First-principles data

Crystal  Symmetry  Theory  Nearest-neighbour bond length d(Hg–Te) [Å]  Nearest-neighbour bond length d(Tm–Te) [Å]  Nearest-neighbour bond length d(Rb–Te) [Å]
Hg1 Rb1 Te3 Tm1  Cmcm, orthorhombic  r²SCAN+rVV10  2.78  3.07  3.68